First-principles data

- Ta4WMo (P4/mmm): PBEsol+DMFT Sommerfeld coefficient γ 14.046 mJ/(mol K²)
- Cu2Au3Ge (P4/mmm): r2SCAN meta-GGA distance to the convex hull 105 meV atom⁻¹, cohesive energy (E_coh) 3.59 eV/atom, D(EF) 0.27 per eV per atom, bare electronic specific heat coefficient γ 3.78 mJ/(mol K²), density 13.88 g/cm^3, energy of formation including the spin-orbit interaction 0.058 eV/atom
- intermetallic Ba3Sn3Bi4 (P2_1/m, no. 11): PET-MAD, harmonic, at constant volume, on a structure that the potential relaxed and DFT didn't harmonic phonon heat capacity at 298 K calculated with a machine-learned potential 246 J/(mol K)
- intermetallic Pd5Al3 (Pbam, no. 55): r2SCAN meta-GGA distance to the convex hull 0.0 meV atom⁻¹, cohesive energy (E_coh) 4.76 eV/atom, D(EF) 0.35 per eV per atom, bare electronic specific heat coefficient γ 6.64 mJ/(mol K²), density 8.91 g/cm^3; vs experiment: density = 9.073 g/cm³ (X-ray)
- bismuth zinc fluoride BiZnF6 (R-3, no. 148): r2SCAN meta-GGA distance to the convex hull 53 meV atom⁻¹, cohesive energy (E_coh) 3.44 eV/atom, D(EF) 0.27 per eV per atom, bare electronic specific heat coefficient γ 5.12 mJ/(mol K²), density 5.23 g/cm^3, energy of formation including the spin-orbit interaction -2.243 eV/atom
- NiGa (P6/mmm): r2SCAN meta-GGA distance to the convex hull 0.0 meV atom⁻¹, cohesive energy (E_coh) 4.15 eV/atom, D(EF) 0.37 per eV per atom, bare electronic specific heat coefficient γ 1.72 mJ/(mol K²), density 7.69 g/cm^3
- Pd2AgAu3 (Fddd): r2SCAN meta-GGA distance to the convex hull 0.0 meV atom⁻¹, cohesive energy (E_coh) 3.68 eV/atom, D(EF) 0.30 per eV per atom, bare electronic specific heat coefficient γ 4.26 mJ/(mol K²), density 15.27 g/cm^3, energy of formation including the spin-orbit interaction -0.129 eV/atom
- MnPt3 (P63/mmc), on the lattice of MnFe3: PBEsol+DMFT Sommerfeld coefficient γ 18.932 mJ/(mol K²)
- Ti3NbO8 (P2/m): r2SCAN+U distance to the convex hull 17 meV atom⁻¹, D(EF) 0.32 per eV per atom, bare electronic specific heat coefficient γ 9.1 mJ/(mol K²), density 4.67 g/cm^3
- NiRh4 (I4/m): r2SCAN meta-GGA distance to the convex hull 26 meV atom⁻¹, cohesive energy (E_coh) 5.26 eV/atom, D(EF) 1.28 per eV per atom, bare electronic specific heat coefficient γ 15.10 mJ/(mol K²), density 11.83 g/cm^3
- intermetallic SrPt2Al (R-3m, no. 166): r2SCAN meta-GGA distance to the convex hull 6 meV atom⁻¹, cohesive energy (E_coh) 5.24 eV/atom, D(EF) 0.39 per eV per atom, bare electronic specific heat coefficient γ 3.72 mJ/(mol K²), density 10.96 g/cm^3, energy of formation including the spin-orbit interaction -1.021 eV/atom
- intermetallic Zr6NiAu2 (P-62m, no. 189): r2SCAN meta-GGA distance to the convex hull 61 meV atom⁻¹, cohesive energy (E_coh) 5.43 eV/atom, D(EF) 1.33 per eV per atom, bare electronic specific heat coefficient γ 28.17 mJ/(mol K²), density 9.10 g/cm^3, energy of formation including the spin-orbit interaction -0.383 eV/atom
- NbS (P-6m2): PBEsol+DMFT Sommerfeld coefficient γ 3.676 mJ/(mol K²)
- Ba2Zn4Ga3Sn (P-4m2): r2SCAN meta-GGA distance to the convex hull 63 meV atom⁻¹, cohesive energy (E_coh) 2.56 eV/atom, D(EF) 0.41 per eV per atom, bare electronic specific heat coefficient γ 9.7 mJ/(mol K²), density 6.30 g/cm^3, energy of formation including the spin-orbit interaction -0.391 eV/atom
- BaSF (C2/m): r2SCAN meta-GGA phonon entropy at 50 K 11.7 J/(mol K), phonon entropy at 100 K 36.0 J/(mol K), phonon entropy at 200 K 75.3 J/(mol K), phonon entropy at 298 K 102.3 J/(mol K), phonon entropy at 600 K 152.7 J/(mol K), phonon entropy at 1000 K 190.2 J/(mol K)
- intermetallic NbPt7 (Fm-3m, no. 225): PBEsol+DMFT Sommerfeld coefficient γ 21.848 mJ/(mol K²)
- YTeF (P4/nmm, no. 129): r2SCAN+rVV10 phonon entropy at 50 K 10.8 J/(mol K), phonon entropy at 100 K 35.4 J/(mol K), phonon entropy at 200 K 75.9 J/(mol K), phonon entropy at 298 K 103.2 J/(mol K), phonon entropy at 600 K 153.9 J/(mol K), phonon entropy at 1000 K 191.7 J/(mol K)
- zirconium iron germanide ZrFe6Ge6 (Immm, no. 71): r2SCAN meta-GGA distance to the convex hull 17 meV atom⁻¹, cohesive energy (E_coh) 4.57 eV/atom, D(EF) 0.36 per eV per atom, bare electronic specific heat coefficient γ 11.0 mJ/(mol K²), density 7.92 g/cm^3
- BaAg3Ge (I4mm): r2SCAN meta-GGA distance to the convex hull 60 meV atom⁻¹, cohesive energy (E_coh) 3.16 eV/atom, D(EF) 0.38 per eV per atom, bare electronic specific heat coefficient γ 4.45 mJ/(mol K²), density 7.41 g/cm^3
- NiRhAs6 (C2/m): r2SCAN meta-GGA distance to the convex hull 31 meV atom⁻¹, cohesive energy (E_coh) 3.74 eV/atom, D(EF) 0.39 per eV per atom, bare electronic specific heat coefficient γ 7.28 mJ/(mol K²), density 6.79 g/cm^3
- intermetallic CaLaZn4 (Immm, no. 71): r2SCAN meta-GGA distance to the convex hull 15 meV atom⁻¹, cohesive energy (E_coh) 2.33 eV/atom, D(EF) 0.71 per eV per atom, bare electronic specific heat coefficient γ 10.08 mJ/(mol K²), density 5.47 g/cm^3
- InAl2Sb3 (Pmn21): PET-OMAD-S (machine-learned potential) minimum optical phonon frequency ω_min at the Γ point (imaginary modes negative) 34.60 cm^-1, mean coefficient of linear thermal expansion at T = 300 K 3.869 ×10⁻⁶ K⁻¹, Grüneisen constant γ at 300 K 0.443, molar heat capacity at constant pressure and 300 K 139.92 J/(mol K), third-law entropy at 298.15 K 225.06 J/(mol K)
- CoAuInSb (P2/m), Pm order with 67% unlike pairs: PBEsol+DMFT Sommerfeld coefficient γ 7.456 mJ/(mol K²)
- titanium copper silver fluoride TiCuAgF8 (P3m1, no. 156), pressurized to 12 GPa: PBEsol+DMFT Sommerfeld coefficient γ 31.58 mJ/(mol K²)
- scandium indium uranium telluride Sc2In3UTe6 (C2/m, no. 12): r2SCAN+rVV10 distance to the convex hull 50 meV atom⁻¹, cohesive energy (E_coh) 4.01 eV/atom, D(EF) 0.04 per eV per atom, bare electronic specific heat coefficient γ 1.1 mJ/(mol K²), density 6.26 g/cm^3, energy of formation including the spin-orbit interaction -0.878 eV/atom
- BaV3NS4 (Pmmn): PET-OMat, harmonic, at constant volume, on a structure that the potential relaxed and DFT didn't harmonic phonon heat capacity at 298 K calculated with a machine-learned potential 197.1 J/(mol K)
- FePd3Pt2 (P21/m): r2SCAN meta-GGA distance to the convex hull 28 meV atom⁻¹, cohesive energy (E_coh) 4.88 eV/atom, D(EF) 0.78 per eV per atom, bare electronic specific heat coefficient γ 11.04 mJ/(mol K²), density 14.4 g/cm^3, energy of formation including the spin-orbit interaction -0.152 eV/atom
- intermetallic CaLaIr2Zn (Imm2, no. 44): r2SCAN meta-GGA distance to the convex hull 0.0 meV atom⁻¹, cohesive energy (E_coh) 4.98 eV/atom, D(EF) 0.40 per eV per atom, bare electronic specific heat coefficient γ 4.70 mJ/(mol K²), density 9.91 g/cm^3, energy of formation including the spin-orbit interaction -0.611 eV/atom
- calcium copper fluoride CaCu2F9 (P321, no. 150): r2SCAN meta-GGA Cv(50 K) 50 J/(mol K), Cv(100 K) 124 J/(mol K), Cv(200 K) 215 J/(mol K), Cv(298 K) 253 J/(mol K), Cv(600 K) 286 J/(mol K), Cv(1000 K) 294 J/(mol K)
- Sc7Cs2CCl18 (R-3, no. 148): r2SCAN+rVV10 distance to the convex hull 0.0 meV atom⁻¹, cohesive energy (E_coh) 4.64 eV/atom, D(EF) 0.40 per eV per atom, bare electronic specific heat coefficient γ 26.3 mJ/(mol K²), density 3.02 g/cm^3
- MgSeO3·6H2O (R3, no. 146): r2SCAN+rVV10 Cv(50 K) 51 J/(mol K), Cv(100 K) 115 J/(mol K), Cv(200 K) 209 J/(mol K), Cv(298 K) 278 J/(mol K), Cv(600 K) 389 J/(mol K), Cv(1000 K) 455 J/(mol K)
- osmium iridium boride Os5Ir2B7 (P-6m2, no. 187): r2SCAN, harmonic, at constant volume harmonic phonon specific heat Cph at 298 K using the r2SCAN functional 259 J/(mol K)